DFT-r2SCAN run on Ba4PdO6 in R-3c finished: vibrational entropy at 50 K = 34 J/(mol K), vibrational entropy at 100 K = 99 J/(mol K), vibrational entropy at 200 K = 217 J/(mol K), vibrational entropy at 298 K = 306 J/(mol K), vibrational entropy at 600 K = 483 J/(mol K), vibrational entropy at 1000 K = 620 J/(mol K)
r2SCAN, harmonic, at constant volume run on defect chalcopyrite HgGa2S4 in I-4, element: Hg finished: lattice specific heat at 298 K in the harmonic approximation (r2SCAN) = 157.5 J/(mol K)
PBEsol+DMFT run on VWCN in P3m1, -0.8% uniaxial strain along [11-20] finished: coefficient of the T-linear term in the electronic heat capacity = 1.772 mJ/(mol K²)
DFT-r2SCAN run on La4N2S3 in C2/c finished: heat capacity at constant volume (50 K) = 60.3 J/(mol K), heat capacity at constant volume (100 K) = 126.0 J/(mol K), heat capacity at constant volume (200 K) = 181.8 J/(mol K), heat capacity at constant volume (298 K) = 201.6 J/(mol K), heat capacity at constant volume (600 K) = 217.8 J/(mol K), heat capacity at constant volume (1000 K) = 222.3 J/(mol K)
DFT-r2SCAN run on Ag2Au8Sb in P4/mmm finished: energy above hull (E_hull) = 50 meV per atom, E_coh = 3.24 eV atom⁻¹, total density of states (TDOS) at EF = 0.33 per eV per atom, unrenormalised electronic heat capacity coefficient = 8.7 mJ/(mol K²), calculated density = 15.3 g/cm3, formation energy with SOC = 0.003 eV atom⁻¹
r2SCAN+rVV10 run on VS3 in P21/m finished: energy above hull (E_hull) = 88 meV per atom, E_coh = 4.27 eV atom⁻¹, total density of states (TDOS) at EF = 0.26 per eV per atom, unrenormalised electronic heat capacity coefficient = 2.48 mJ/(mol K²), calculated density = 3.57 g/cm3
DFT-r2SCAN run on Y3AgIn in Cmcm finished: energy above hull (E_hull) = 42 meV per atom, E_coh = 3.91 eV atom⁻¹, total density of states (TDOS) at EF = 0.58 per eV per atom, unrenormalised electronic heat capacity coefficient = 6.90 mJ/(mol K²), calculated density = 6.00 g/cm3
PBEsol+DMFT run on CrIr5 in Cmmm, (010) face, 5.7 Å film finished: coefficient of the T-linear term in the electronic heat capacity = 21.924 mJ/(mol K²)
DFT-r2SCAN run on NiIr2 in P-3m1 finished: lowest ω_opt(Γ) (< 0 if imaginary) = 94.20 cm-1, mean linear expansion coefficient α at room temperature = 7.337 10⁻⁶/K, in-plane (⊥ c) coefficient of linear thermal expansion at room temperature = 7.053 10⁻⁶/K, c-axis coefficient of thermal expansion (CTE) at room temperature = 7.906 10⁻⁶/K, Grüneisen parameter at room temperature = 2.316, CP(T = 300 K) = 74.64 J/(mol K)
DFT-r2SCAN run on CuGa in P6/mmm finished: energy above hull (E_hull) = 25 meV per atom, E_coh = 3.46 eV atom⁻¹, total density of states (TDOS) at EF = 0.31 per eV per atom, unrenormalised electronic heat capacity coefficient = 1.48 mJ/(mol K²), calculated density = 7.35 g/cm3
r2SCAN+U run on Ni9O10 in P-1 finished: heat capacity at constant volume (50 K) = 28 J/(mol K), heat capacity at constant volume (100 K) = 127 J/(mol K), heat capacity at constant volume (200 K) = 294 J/(mol K), heat capacity at constant volume (298 K) = 372 J/(mol K), heat capacity at constant volume (600 K) = 445 J/(mol K), heat capacity at constant volume (1000 K) = 464 J/(mol K)
PBEsol+DMFT run on MgNi3Ag2 in P-3m1, on the lattice of MgPd3Ag2 finished: coefficient of the T-linear term in the electronic heat capacity = 18.006 mJ/(mol K²)
PET-OMAD-S (machine-learned potential) run on B2 MgY finished: mean linear expansion coefficient α at room temperature = 15.63 10⁻⁶/K, Grüneisen parameter at room temperature = 1.283, CP(T = 300 K) = 48.44 J/(mol K), S(298.15 K) = 73.60 J/(mol K)
DFT-r2SCAN run on Gd2NiRhB2N2 in P-4m2 finished: energy above hull (E_hull) = 0.0 meV per atom, E_coh = 6.23 eV atom⁻¹, total density of states (TDOS) at EF = 0.32 per eV per atom, unrenormalised electronic heat capacity coefficient = 6.08 mJ/(mol K²), calculated density = 8.93 g/cm3
DFT-r2SCAN run on CuSn with Zn on 3 of 10 Cu sites finished: relative formation volume = -2.14 %, formation energy relative to the pure elements = -0.0292 eV/atom, ΔE vs. competing phases = 0.028 eV/atom
DFT-r2SCAN run on YRuRh2Ga4 in R-3m finished: energy above hull (E_hull) = 55 meV per atom, E_coh = 4.76 eV atom⁻¹, total density of states (TDOS) at EF = 0.32 per eV per atom, unrenormalised electronic heat capacity coefficient = 6.00 mJ/(mol K²), calculated density = 8.62 g/cm3